Calculated properties

Au$_{2}$SrGeS$_{2}$Se$_{2}$ (P2$_{1}$2$_{1}$2) / r2SCAN / conventional cell volume 419.8 Å³ / number of formula units Z 2
Zn$_{2}$CdMg$_{2}$Se$_{5}$ (I$\bar{4}$m2) / r2SCAN / conventional cell volume (20 atoms) 505.8 Å³